With r2SCAN+rVV10, we obtain for MnNbTe2 [Cmce, no. 64] a magnitude of the Nb quadrupole coupling constant of 50.2 MHz and a Nb NQR frequency ν_NQR (highest line) of 7.77 MHz.
Calculations on EuNb8O14 [Pbam, no. 55] with r2SCAN yield a density of states at the Fermi level of 0.18 per eV per atom.
Calculations on NbAuIn2 [P4/mmm] with r2SCAN yield a mean net atomic charge of Nb from Bader analysis of 0.80 e, a mean net atomic charge of Au from Bader analysis of -1.07 e and a mean net atomic charge of In from Bader analysis of 0.14 e.
With r2SCAN+rVV10, we obtain for La2InBi5 [Cmmm, no. 65] a density of states at the Fermi level of 0.53 per eV per atom.
Calculations on MgTaNi14 [P4/mmm, no. 123] with r2SCAN yield a Ta 5d orbital occupancy per atom of 4.2, a mean energy of the filled tantalum 5d states measured from the Fermi level of -3.50 eV, a Ni 3d orbital occupancy per atom of 8.8 and a mean energy of the filled nickel 3d states measured from the Fermi level of -2.20 eV.
Calculations on a neutral Al vacancy (next to 9 Al, 1 Fe and 1 Mn) in MnFeAl12 [Amm2] (28-atom cell, from the pure elements) with PET-OMat-S (machine-learned potential) yield an energy of formation of 1.32 eV.
Calculations on CaPtO3 [Pnma] (at 300 K) with r2SCAN yield a median mean free path of heat-carrying phonons of 27 nm, a median group speed of heat-conducting phonon modes of 3.1 km s⁻¹ and a median lifetime of heat-carrying phonons of 6.7 ps.
Calculations on PbSnBrCl3 [Cmcm, no. 63] with r2SCAN+rVV10 yield an effective mass of holes in the c direction of 0.26 mₑ and a mh* (∥ a) of 4.5 mₑ.
Calculations on Hf2PdCu3Al2 [P3m1, no. 156] with r2SCAN yield an ε2^inter(0.5 eV) of 34, an ε2^inter(0.75 eV) of 43, an ε2^inter(1 eV) of 26, an ε2^inter(1.25 eV) of 21, an ε2^inter(1.5 eV) of 20 and an ε2^inter(2 eV) of 18.
Calculations on the (010) surface of HfSn2O6 [Cmmm] with r2SCAN yield a surface energy σ of 1.32 J/m^2.
Calculations on MgNbGa2 [P4/mmm] with PET-OMAD-S (machine-learned potential) yield a bulk modulus K of 98 GPa.
With r2SCAN, we obtain for Y2Ni4GaSn3 [P-4m2, no. 115] a reflectance dip wavelength of 400 nm and a reflectivity at the dip of 37 %.
With r2SCAN, we obtain for Ti3NiIr2ZnAl2 [Amm2] a density of states at the Fermi level of 0.50 per eV per atom.
Calculations on C6H11BrN2O [P-1, no. 2] with r2SCAN+rVV10 yield a splitting of the top two valence bands of 0.43 eV.
Calculations on Al(111) on OsB2(110) (ruthenium diboride structure) with r2SCAN+rVV10 (remark: this method failed its lab check) yield an interfacial work of separation of 2.69 J/m^2, a work of adhesion Wad (at most 2γ_metal) of 2.06 J/m^2 and a wetting angle θ of 0 degrees.
With r2SCAN, we obtain for Ag2ZrSn [P4/mmm, no. 123] a volume per atom of 20.0 Å3/atom.
Calculations on Cs4(O2)6Cl [Im-3] with r2SCAN yield an O local moment of 0.16 Bohr magnetons.
Calculations on Pt4Se3S [Pm-3m] with r2SCAN yield a ρ of 12.41 g cm⁻³, an average nearest-neighbor distance of 2.599 angstrom, a unit cell dimension a of 5.198 angstrom, a mean S–neighbor distance (6 nearest neighbors) of 2.599 angstrom and a mean Se–neighbor distance (6 nearest neighbors) of 2.599 angstrom.
With r2SCAN + spin-orbit coupling, we obtain for CrB-type VB [Cmcm] (remark: The undoped crystal's own electrons and holes change the coefficient by 10 μV/K or more up to 10²¹ per cm³ at 300 K, up to 10²¹ at 600 K and up to 10²¹ at 900 K, and the second set's often at heavier doping and lower temperature too. Those values, of which some even have their sign reversed, hang on the overlap, and on giving electrons and holes the same relaxation time. r2SCAN can close a real gap. HSE06 gives these bands no gap) an intrinsic σ/τ along c at room temperature of 380 ×10¹⁸ per Ω m s, an intrinsic σ/τ along c at 600 K of 370 ×10¹⁸ per Ω m s and an intrinsic σ/τ along c at 900 K of 360 ×10¹⁸ per Ω m s.
Calculations on Mg2SiO4 (magnesium orthosilicate) [I-42d, no. 122] with r2SCAN yield a maximum longitudinal piezoelectric coefficient e33* of 0.89 C/m2, a longitudinal d_max of 9.6 pC/N, a highest piezoelectric d constant for shear deformation of 29.4 pC/N, an abs(dh) of 0.0 pC/N, a largest longitudinal open-circuit electric field per unit uniaxial stress of 99.2 mV m/N and a max. coupling kt² of 7.4 %.
Calculations on ordered Mg0.625Zn0.375 [P63/mcm, no. 193] with r2SCAN yield a ρ of 3.44 g cm⁻³.
With r2SCAN+rVV10, we obtain for Tl5Se2Br [I4/mcm, no. 140] an ab-plane effective electron mass of 0.28 mₑ and a me*[001] of 0.18 mₑ.
Calculations on Ge3MoO9 [P1, no. 1] with r2SCAN yield a volume per atom of 11.8 Å3/atom.
With r2SCAN, we obtain for Mn2Zn5 [C2/c, no. 15] a ρλ along the worst axis of 24.5 ×10⁻¹⁶ Ω m².
Calculations on calcium-ferrite-type CaGa2O4 [Pnma] with r2SCAN yield a static relative permittivity of 14.4. When CaGa2O4 (phase not stated) is measured, the static permittivity is 10.6 (ceramic, microwave frequency, sintered at 1275 C).
With r2SCAN + spin-orbit coupling, we obtain for Y2MnGe3 [Pmm2, no. 25] a magnetocrystalline anisotropy coefficient of 0.42 MJ/m³, a MAE of 0.33 meV per magnetic atom, a μ₀H_a of 3.2 T, a magnetic hardness parameter of 2.19, a theoretical maximum energy product of 22 kJ/m³ and a spin contribution to the magnetization of 0.33 T.
With MEAM (force field), we obtain for MnFe2Co3 [P4/mmm, no. 123] (+2.4% biaxial strain parallel to (110)) a softest optical mode frequency at q = 0 (negative if unstable) of 128.6 cm^-1.
Calculations on Ba3In2O5Se [P4/mmm, no. 123] with r2SCAN yield an elastic Debye temperature θD of 304.5 K.
Calculations on PdPtP [Pnma, no. 62] with r2SCAN yield a volume-normalized absorption cross section of a small nanosphere in water (400–700 nm) of 15 μm²/μm³ and a volume-normalized absorption cross section of a small nanosphere in water (700–1350 nm) of 4.6 μm²/μm³.
With r2SCAN, we obtain for PbCuVO4(OH) [Pnma] a convex hull distance ΔE_hull of 0.0 meV/atom, an E_coh per atom of 4.81 eV atom⁻¹, a ρ of 6.22 g cm⁻³ and a DFT+SOC formation energy of -1.667 eV atom⁻¹. As measured, it has a density of 5.9 g/cm³ (mottramite).
With r2SCAN, we obtain for SrPt3Si [C2/m, no. 12] a density of states at the Fermi level of 0.38 per eV per atom.
With HSE06, we obtain for a neutral vacant O site (Va_O) (site 3 of 8) in ScAlNb2O8 [Cm, no. 8] (36-site supercell) a calculated maximum gap around the Fermi energy of 3.623 eV, a calculated energy gap between occupied and unoccupied states of 1.389 eV and a total spin magnetic moment of the cell of 2 Bohr magnetons.